We ran r2SCAN on K7CaGd2B15O30 (R32) and found that its ΔE_hull is 6 meV per atom, its cohesion energy is 6.25 eV atom⁻¹ and its volumetric mass density is 2.71 g cm⁻³.
We ran r2SCAN+U on rubidium manganese fluoride (RbMnF₄) (P2₁/c) and found that its ΔE_hull is 0.0 meV per atom and its volumetric mass density is 3.90 g cm⁻³.
When LiMnPu2O8 (Cmmm) is calculated with r2SCAN+U, the ΔE_hull is 200 meV per atom and the volumetric mass density is 7.81 g cm⁻³.
We ran r2SCAN+rVV10 on Sr₄SiP₄ (P4₂/nmc) and found that its ΔE_hull is 34 meV per atom, its cohesion energy is 4.17 eV atom⁻¹ and its volumetric mass density is 3.49 g cm⁻³.
We ran r2SCAN+U on Bi17W3O34 (P1) and found that its ΔE_hull is 49 meV per atom and its volumetric mass density is 8.83 g cm⁻³.
We ran r2SCAN+rVV10 on Na₂CsBSeS₂ (Pmmn) and found that its ΔE_hull is 8 meV per atom, its cohesion energy is 3.72 eV atom⁻¹ and its volumetric mass density is 3.07 g cm⁻³.
We ran r2SCAN+rVV10 on C₁₄H₁₃N₅OZn (P-1) and found that its ΔE_hull is 234 meV per atom, its cohesion energy is 4.96 eV atom⁻¹ and its volumetric mass density is 1.72 g cm⁻³.
We ran r2SCAN on tetragonal SiS₂ and found that its ΔE_hull is 22 meV per atom, its cohesion energy is 4.26 eV atom⁻¹ and its volumetric mass density is 2.28 g cm⁻³. In the lab, SiS2 (Ibam) shows a cohesive energy of 4.21 eV per atom (heats of formation). In the lab, SiS2 (orthorhombic, Ibam) shows a density of 2.02 g/cm³.
We ran r2SCAN on Li₈Sb₂Te (Immm) and found that its ΔE_hull is 23 meV per atom, its cohesion energy is 2.66 eV atom⁻¹, its volumetric mass density is 3.35 g cm⁻³ and its spin-orbit-corrected formation energy per atom is -0.841 eV atom⁻¹.
When RbGeCl₃ (P2₁/m) is calculated with r2SCAN+rVV10, the ΔE_hull is 0.0 meV per atom, the cohesion energy is 3.33 eV atom⁻¹ and the volumetric mass density is 2.97 g cm⁻³.
When silver uranium tungsten oxide (Ag₂UW₂O₁₀) (Pnma) is calculated with r2SCAN, the ΔE_hull is 0.0 meV per atom, the cohesion energy is 5.86 eV atom⁻¹, the volumetric mass density is 8.06 g cm⁻³ and the spin-orbit-corrected formation energy per atom is -2.160 eV atom⁻¹.
We ran r2SCAN on lithium terbium erbium selenide (Li₃Tb₂ErSe₆) (C2/m) (remark: 4f levels left out) and found that its ΔE_hull is 0.0 meV per atom and its volumetric mass density is 5.87 g cm⁻³.
When C6H10Br2HgN2S4 (P-1) is calculated with r2SCAN+rVV10, the ΔE_hull is 176 meV per atom, the cohesion energy is 3.97 eV atom⁻¹, the volumetric mass density is 2.90 g cm⁻³ and the spin-orbit-corrected formation energy per atom is -0.158 eV atom⁻¹.
When YSi₃N₅ (P2₁2₁2₁) is calculated with r2SCAN, the ΔE_hull is 31 meV per atom, the cohesion energy is 6.11 eV atom⁻¹ and the volumetric mass density is 3.97 g cm⁻³.
When rubidium magnesium neptunium selenide (Rb₃Mg₂NpSe₆) (C2/m) is calculated with r2SCAN+rVV10, the ΔE_hull is 58 meV per atom, the cohesion energy is 3.70 eV atom⁻¹, the volumetric mass density is 5.00 g cm⁻³ and the spin-orbit-corrected formation energy per atom is -1.439 eV atom⁻¹.
We ran r2SCAN on Bi₂Ca₂O₂Se₃ (C2/m) and found that its ΔE_hull is 17 meV per atom, its cohesion energy is 4.10 eV atom⁻¹, its volumetric mass density is 6.13 g cm⁻³ and its spin-orbit-corrected formation energy per atom is -1.582 eV atom⁻¹.